With r2SCAN, we obtain for Ge₆La₂Ti (space group Fm3̄m, cubic) an energy of formation of -0.55 eV per atom. With r2SCAN, we obtain for CaGaGePt₂ (space group P4/nmm, tetragonal) an energy of formation of -0.90 eV per atom. Calculations on t-Na₃S₄Sb with BLYP yield an energy of formation of -0.83 eV per atom. With PET-OMAD-S (machine-learned potential), we obtain for Cd₃SSn₃Te₅ (space group Cm, monoclinic) an energy of formation of -0.30 eV per atom. Calculations on B₄IrOs₃ (space group P6̄m2, hexagonal) with r2SCAN yield an energy of formation of -0.25 eV per atom. With r2SCAN, we obtain for Zn5Ga6Al (space group C2/m) an energy of formation of 0.09 eV per atom. Calculations on BaCuS3 (space group P21) with r²SCAN+rVV10 yield an energy of formation of -1.08 eV per atom. With PBEsol, we obtain for Ti4VGa5 (space group P4/mmm) an energy of formation of -0.46 eV per atom.